First-principles data

[r2SCAN+rVV10 with HSE06 band edges] 2H-tungsten disulfide [#194], tungsten-site tantalum, under the most favorable growth conditions for the defect: formation energy (EF = Eg/2) = -0.57 eV
[r2SCAN with HSE06 band edges] La5 Li5 N12 Si4 [#117], lanthanum-site zirconium, 2d position, fractional coordinates 0, 0.5, 0.5, optimal growth conditions for forming this defect (remark: further charges may be stable): formation energy (EF = Eg/2) = 0.77 eV